Simulation summary

[r2SCAN] Ca₄AuGa (C2/c): Ca–Au nearest-neighbor distance = 3.01 Å, Ca–Ga nearest-neighbor distance = 3.09 Å
[r2SCAN] Sc₄GaGeN (Cmcm): Re εr at 633 nm wavelength = 1.2, imaginary permittivity ε″ at 633 nm = 15
[PET-OMat-S (machine-learned potential)] AgCu₃Zn₄ (P4/mmm), uniaxially strained by +0.75% along [001]: V/N = 13.8 Å³ per atom
[r2SCAN+rVV10 with HSE06 band edges] ML PtTe₂/Co(0001) (remark: this method failed a lab check: a barrier's change between two contacts, against spectra): n-type Schottky barrier = 0.917 eV, p-type Schottky barrier = -0.266 eV
[r2SCAN] apatite-type Ba₂La₃Si₃O₁₂F, calculated at 300 K: frequency below which phonons contribute 50% of κL = 44 1/cm, frequency below which phonons contribute 90% of κL = 121 1/cm
[r2SCAN+U] Cu₃Ir₄O₁₂ (Im3̄): unscreened Drude plasma frequency ħω_p = 2.03 eV, total solar absorptance of an opaque surface = 64 %, luminous transmittance T_lum for a 10 nm thin film = 64 %, mean interband ε″ (800–2500 nm) = 11
[r2SCAN shifted to the HSE06 gap] CaHg₄F₁₀ (I4/m): n(0) = 1.70, electronic contribution to the dielectric constant = 2.91, refractive index at a wavelength of 589 nm = 1.73, long-wavelength birefringence = 0.000, Δn at 589 nm = 0.000, Abbe number = 36
[HSE06] FeGa2GeO6 (C2/c): magnitude of the largest Fe magnetic moment within atomic spheres = 3.46 μ_B
[r2SCAN+rVV10] C10H5Cl2NO2 (P-1): stiffness coefficient c44 = 9.0 GPa, stiffness coefficient c55 = 8.1 GPa, stiffness coefficient c66 = 7.2 GPa, stiffness coefficient c14 = 0.6 GPa, stiffness coefficient c15 = 0.5 GPa, stiffness coefficient c16 = -1.1 GPa
[GW (G0W0 from r2SCAN)] SrSi₇P₁₀ (P1): computed direct band gap = 1.62 eV, Z(VBM) = 0.75, quasiparticle renormalization factor Z at the CBM = 0.79, computed Eg (with SOC) = 1.50 eV, computed minimum direct band gap with spin-orbit coupling = 1.62 eV
[r2SCAN+rVV10] Fm-3m NbN(100) on R3m InGaZnO4(11-20) (remark: this method failed a lab check: work of separation): separation work = 2.07 J/m2
[r2SCAN] MoNi2B4 (Immm): CIELAB lightness L* = 74, colour parameter a* = 1, CIELAB yellow-blue coordinate b* = -3, metric chroma C*ab = 3
[HISS] Pb₂SeTe (Pmm2), uniaxially strained by +1.6% along [010]: V/N = 32.7 Å³ per atom
[r2SCAN] Zn3GaN3 (Pnma): V/N = 11.5 Å³ per atom
[LDA] Rb₂VMnF₆ (Fm3̄m) (remark: doubtful: it includes the strain energy of another functional's geometry): ΔHf = -2.76 eV atom⁻¹
[r2SCAN] LiSr₃IrO₆ (C2/c): rms displacement u_rms of Li along [100] at T = 298 K = 0.132 Å, root mean square displacement (RMSD) of Li along the crystallographic b axis at 298 K = 0.145 Å, rms displacement of Li along c at 298 K = 0.151 Å, rms displacement u_rms of Sr along [100] at T = 298 K = 0.078 Å, root mean square displacement (RMSD) of Sr along the crystallographic b axis at 298 K = 0.077 Å, rms displacement of Sr along c at 298 K = 0.076 Å
[r2SCAN] LaGe₃N₅ (P2₁2₁2₁): electric field gradient Vzz at La = 16.4 ×10²¹ V/m², La-site field-gradient asymmetry parameter = 0.99, absolute value of the nuclear quadrupole coupling constant of lanthanum = 81.7 MHz, frequency of the uppermost La NQR line = 15.7 MHz
[r2SCAN + spin-orbit coupling] La₂Cu₂O₂TeSe (P4mm), hole transport: max. power factor/τ (Seebeck magnitude ≥ 100 μV/K, T = 300 K) = 4.6 ×10¹⁰ W/(m K² s), max. power factor/τ (Seebeck magnitude ≥ 100 μV/K, T = 600 K) = 16 ×10¹⁰ W/(m K² s)
[LDA] Cs2Cd2SnTe4 (C2/m): ΔHf = -0.65 eV atom⁻¹
[r2SCAN + spin-orbit coupling] BaAu2F12 (P-4m2), electrons: maximum S²σ/τ at room temperature = 14 ×10¹⁰ W/(m K² s), maximum S²σ/τ at 600 K = 21 ×10¹⁰ W/(m K² s), maximum S²σ/τ at 900 K = 22 ×10¹⁰ W/(m K² s)
[PET-MAD-S 1.6 (machine-learned potential)] Pb₅BeS₃Se₃ (P3m1) (remark: without LO-TO splitting): top zone-centre optical mode = 370 1/cm
[r2SCAN] YPt4B (P6/mmm): modulus of rigidity = 70.1 GPa, E-modulus = 188 GPa, Poisson's ratio ν = 0.35, ρ = 15.1 g/cm^3, bulk modulus (K) = 203 GPa, universal anisotropic index = 0.50
[r2SCAN+rVV10] C₁₄H₂₁BrO₃ (P2₁): me* = 2.10 m₀
[r2SCAN] Ba₆Ru₃O₁₂Cl₂ (P3̄m1): Pugh ratio (K/G) = 2.45, longitudinal wave velocity = 4.21 km/s, speed of sound (transverse waves) = 2.17 km/s, mean sound velocity vm = 2.43 km/s, Debye temp. = 269 K, theoretical minimum κL = 0.66 W/(m·K)
[r2SCAN] crystalline Ta₃ZrN₄/amorphous ZrO₂ stack, with 7 interfacial O atoms per nm² (remark: a learned potential made the glass): workfunction of the detached gate metal = 5.510 eV
[r2SCAN] W₆AlSi (Pm3̄): unscreened Drude plasma frequency ħω_p = 5.42 eV, lowest plasmon energy ħω_pl = 22.71 eV, total solar absorptance of an opaque surface = 41 %, luminous transmittance T_lum for a 10 nm thin film = 14 %, mean interband ε″ (800–2500 nm) = 32
[r2SCAN with HSE06 band edges] tetragonal barium molybdate(VI), F on the O site (FO), under the most favorable growth conditions for the defect: energy of defect formation with the Fermi level at the gap centre = 0.39 eV
[HSE06] TlGaPAs (R3m): N(E) within ~0.2 eV of EF = 0.016 states/eV per atom
[r2SCAN+rVV10] MnSb₂Se₄ (C2/m): interlayer slip barrier per unit area = 4.01 meV/Å^2
[r2SCAN] NaGaCl₃Br (Cm), uniaxially strained by -3.6% along [010]: me* = 0.64 m₀
[LDA] barium monoxide (P6₃/mmc): min. optical phonon freq. at Γ (imag. as negative) = 73.97 1/cm
[r2SCAN+rVV10] La₅Se₅S (C2/m): electric field gradient Vzz at S = 0.87 ×10²¹ V/m², S-site field-gradient asymmetry parameter = 0.87, absolute value of the nuclear quadrupole coupling constant of sulfur = 1.46 MHz, frequency of the uppermost S NQR line = 0.815 MHz